Simulation summary

- Sr<sub>2</sub>PtTeO<sub>6</sub> (space group C2/m, monoclinic): r²SCAN volume of the unit cell (20 atoms) 277.8 Å³
- Na3MoO4Cl (space group P4/nmm): r²SCAN unit cell volume 297.0 Å³, number of formula units Z 2
- SrBi<sub>2</sub>TiO<sub>6</sub> (space group R32, rhombohedral): AM05 volume of the unit cell (hexagonal axes, 30 atoms) 490.2 Å³
- Cu<sub>3</sub>In<sub>3</sub>SiSe<sub>8</sub> (space group P-4, tetragonal): GGA-PBEsol unit-cell volume 361.5 Å³, number of formula units Z 1, volume per atom 24.10 Å³
- Al5PAs4 (space group R3m): GFN1-xTB (tight binding) conventional cell volume (hexagonal axes) 647.6 Å³, number of atoms in the cell 30
- ErAl<sub>3</sub>C<sub>3</sub> (space group P6<sub>3</sub>/mmc, hexagonal): r²SCAN volume of the conventional unit cell (Z = 2) 172.3 Å³, volume per atom 12.31 Å³
- CrO<sub>2</sub>Cl<sub>2</sub> (space group P2<sub>1</sub>, monoclinic): MACE-MPA-0+D3(BJ) (machine-learned potential) volume of the conventional unit cell (10 atoms) 215.7 Å³, volume per atom 21.57 Å³
- hollandite-type KTi6O12: r²SCAN volume of the unit cell 918.8 Å³, number of formula units Z 4
- Ga<sub>5</sub>AlAs<sub>4</sub>Sb<sub>2</sub> (space group P3m1, trigonal): PET-OMat-S (machine-learned potential) volume of the unit cell (Z = 1) 309.9 Å³
- hafnium(IV) silicate (space group I4<sub>1</sub>/amd, tetragonal): r2SCAN0 unit cell volume (24 atoms) 255.4 Å³, volume per atom 10.64 Å³
- InGa5Sb4As2 (space group P1): GGA-PBEsol cell volume V 328.9 Å³, number of atoms in the cell 12
- Fe7Co5PtNi (space group P4mm): r²SCAN unit cell volume (Z = 1) 164.8 Å³
- AgPd<sub>2</sub>Se<sub>3</sub> (space group P-3m1, trigonal): r²SCAN unit cell volume 246.2 Å³, number of atoms in the cell 12
- AuZn<sub>2</sub>Ga (space group P4/mmm, tetragonal): GGA-PBEsol volume of the conventional unit cell (Z = 1) 62.38 Å³
- La<sub>3</sub>Pt<sub>2</sub>AuIn<sub>3</sub> (space group P-62m, hexagonal): r²SCAN volume of the conventional unit cell 219.7 Å³, number of atoms in the cell 9, volume per atom 24.41 Å³
- InAl<sub>4</sub>P<sub>2</sub>Sb<sub>3</sub> (space group Cm, monoclinic): LDA unit cell volume 509.7 Å³, number of atoms in the cell 20